| Formula | Space group | Case | Method | Remark | Result |
|---|---|---|---|---|---|
| melilite-type Be2Ho2SiO7 | - | - | DFT-r2SCAN | - | density of states effective mass for electrons 0.60 m_e; effective density of states in the conduction band at 300 K 1.2e+19 per cm³; spacing of the two lowest CBs 0.65 eV; effective mass of holes 6.6 m_e; m_h* (DOS) 11 m_e; effective density of states in the valence band at 300 K 8.7e+20 per cm³ |
| Ga3InAsSb3 | Amm2 | - | Hartree-Fock | doubtful | onset energy of strong light absorption (abs. coeff. 10/μm) 6.375 eV; reflectivity R(λ = 589 nm) 17.82 %; refractive index at a wavelength of 589 nm 2.461; optical extinction coefficient at a wavelength of 589 nm 0.000; refractive index at a wavelength of 193 nm 3.506; optical extinction coefficient at a wavelength of 193 nm 0.187 |
| SrCuP2 | Cmcm | - | DFT-r2SCAN | - | mean Sr Bader volume 17.6 Å3; mean Cu Bader volume 13.2 Å3; mean P Bader volume 22.1 Å3 |
| KBH4 | P42/nmc | Si on B's site, in equilibrium with the phases into which the crystal would decompose | r2SCAN with HSE06 band edges | - | defect formation enthalpy with the Fermi energy at midgap 1.55 eV |
| Ti3Si5 | P-62m | - | DFT-r2SCAN | - | crystal density 4.142 g/cm3; mean distance to the closest neighbouring atom 2.455 Å; a 6.180 Å; lattice parameter c 3.442 Å; ⟨d⟩ from the Ti site to its 10 NNs 2.687 Å |
| C24H26N2O2Si2 | P-1 | - | DFT-HSE06 | - | calculated band gap 3.15 eV |
| Sn3NbTi12 | Pmmm | - | DFT-r2SCAN | - | V/N 18.0 Å^3/atom |
| Li2O | Pnma | +1.2% biaxial strain in the (001) plane | DFT-PBEsol | - | energy relative to the unstrained structure 1.209 meV per atom; average in-plane stress (σ_xx + σ_yy)/2 (tensile > 0) 2.077 GPa |
| MnSeO4 | Pnma | - | r2SCAN+U | - | ω_max 939 cm⁻¹; frequency of the highest longitudinal optical (LO) mode at the Γ point 939 cm⁻¹; mean phonon frequency 379 cm⁻¹; θ_D (from mean phonon frequency) 728 K; largest phonon band gap 270 cm⁻¹; ZPVE 70.6 meV per atom |
| BiSrSbO6 | P-31c | - | DFT-r2SCAN | - | mean Sr Bader volume 18.0 Å3; mean Bi Bader volume 12.8 Å3; mean Sb Bader volume 9.1 Å3; mean O Bader volume 16.2 Å3 |
| 1T-VSe2 | P-3m1 | -2% strain applied along the [0001] axis | r2SCAN+rVV10 | - | average DOS within approximately ±0.2 eV of the Fermi level 0.539 states/eV per atom; average band velocity magnitude at E_F 1.861 10⁵ m/s; near-E_F spin polarization 83.17 %; maximum site-projected spin moment 1.321 Bohr magnetons |
| NiCoPd2Ca2P4 | C222 | - | DFT-r2SCAN | - | average DOS within approximately ±0.2 eV of the Fermi level 0.456 states/eV per atom; near-E_F spin polarization -20.42 %; maximum site-projected spin moment 1.391 Bohr magnetons |
| FeMn4O8 | C2/m | - | r2SCAN+U | - | energy above the convex hull 92 meV per atom; crystal density 4.43 g/cm3 |
| Cu2InAlSe4 | I-4 | Sn on In's site | DFT-HSE06 | - | (+/0) defect level above the top of the valence band 1.09 eV; (+/0) defect level below the bottom of the conduction band 0.37 eV; (0/−) defect level above the top of the valence band 1.40 eV; (0/−) defect level below the bottom of the conduction band 0.07 eV |
| MgBa3O | Pm-3m | - | SevenNet-0 (machine-learned potential) | - | V/N 36.0 Å^3/atom |
| SnMo3Nb3Ge | R3 | - | optB88-vdW | doubtful: it includes the strain energy of another functional's geometry | formation energy -0.06 eV per atom |